{"formula": "La2BeSb4", "sg": "P-4m2, no. 115", "xc": "r²SCAN+rVV10", "ħω_p (intraband, unscreened) [eV]": 4.35, "smallest eigenvalue of the unscreened plasma frequency tensor [eV]": 1.63, "first (lowest) plasmon energy [eV]": 14.46, "solar-weighted absorptance of an optically thick sample [%]": 50, "VLT (10 nm film) [%]": 35, "spectral width of the indefinite-permittivity range [eV]": 0.56}
{"formula": "Mg3Cd3S5Se", "sg": "Pm, no. 6", "case": "Va_Mg^0 defect (site 1 of 3), 24-atom cell", "xc": "r²SCAN50", "calculated largest eigenvalue gap in the neighborhood of the Fermi level [eV]": 1.337, "calculated gap between the highest occupied and lowest unoccupied levels [eV]": 0.000, "largest atomic spin magnetic moment [μB]": 0.436}
{"formula": "Y5CuIn4", "sg": "P4/mmm", "xc": "r2SCAN", "Bader partial charge averaged over Y sites [e]": 1.42, "Bader partial charge averaged over Cu sites [e]": -1.56, "Bader partial charge averaged over In sites [e]": -1.39}
{"formula": "CeRu2CP", "sg": "Cmcm", "xc": "r²SCAN+rVV10", "enthalpy of formation [eV per atom]": -0.7}
{"formula": "CaBi2ZrS6", "sg": "R-3m", "xc": "r2SCAN", "ρ_calc [g/cm^3]": 4.81, "energy above the convex hull of competing phases [meV per atom]": 137, "cohesive energy per atom [eV per atom]": 4.12}
{"formula": "BaPd2Sn", "sg": "Pmmn, no. 59", "xc": "r²SCAN, from the optical spectrum", "plasma frequency of the conduction electrons [eV]": 4.10}
{"formula": "Rh4Zn3Sb", "sg": "I4/mmm, no. 139", "case": "Cd_Sb defect, 1 in 4", "xc": "PBEsol", "substitutional energy [eV]": 1.0}
{"formula": "a-Te-Si (48 at.% Si, balance Te)", "xc": "r²SCAN+rVV10", "remark": "a learned potential made the glass; this method failed its lab check; its conductivities tend to be low", "AF thermal conductivity at 600 K [W/m·K]": 0.146}
{"formula": "CaY5Ru4", "sg": "P4/mmm, no. 123", "xc": "r2SCAN", "intraband plasma frequency [eV]": 4.32, "rms band velocity at the Fermi level [×10⁵ m/s]": 5.39, "ρ0 × λ [×10⁻¹⁶ Ω m²]": 15.2, "lowest plasma frequency ωp [eV]": 4.13, "highest plasma frequency ωp in any direction [eV]": 4.41, "ρ × λ (best axis) [×10⁻¹⁶ Ω m²]": 14.2}
{"formula": "K2NiF4-type Rb2MgF4", "sg": "I4/mmm", "case": "(001) surface, ending in RbF over MgF2", "xc": "r2SCAN", "displacement of surface fluorine atoms away from the middle of the slab [angstrom]": -0.01, "displacement of surface rubidium atoms away from the middle of the slab [angstrom]": 0.00}
{"formula": "SrPd4As2", "sg": "P42/mnm", "xc": "r2SCAN", "second-order elastic constant C11 [GPa]": 154, "second-order elastic constant C12 [GPa]": 93.3, "second-order elastic constant C13 [GPa]": 103, "second-order elastic constant C33 [GPa]": 180, "second-order elastic constant C44 [GPa]": 56.1, "second-order elastic constant C66 [GPa]": 46.0}
{"formula": "BaSn4Bi2", "sg": "C2/m, no. 12", "xc": "r²SCAN+rVV10", "reflectance (λ = 450 nm) [%]": 69, "reflectance (λ = 550 nm) [%]": 69, "reflectance (λ = 633 nm) [%]": 71, "reflectance (λ = 650 nm) [%]": 71}